r2SCAN+rVV10 predicts that TcCu2I6 (space group No. 148) has an energy above hull of 27 meV/atom, a cohesive energy of 2.81 eV/atom, a density of 5.74 g/cm³ and a formation energy with spin-orbit coupling of -0.172 eV/atom.
DFT-r2SCAN gives Ir2Sr3Ba5 (space group No. 72) an energy above hull of 71 meV/atom, a cohesive energy of 3.11 eV/atom, a density of 4.46 g/cm³ and a formation energy with spin-orbit coupling of -0.104 eV/atom.